DFT results

compound; space group; functional; Pugh's ratio B/G; longitudinal wave velocity [km/s]; transverse sound velocity [km/s]; mean sound speed [km/s]; characteristic Debye temperature Θ [K]; minimal lattice thermal conductivity (k_min) [W m⁻¹ K⁻¹]
NaCaB5O6(OH)6·5H2O; #2; r2SCAN+rVV10; 2.24; 5.85; 3.10; 3.46; 511; 1.6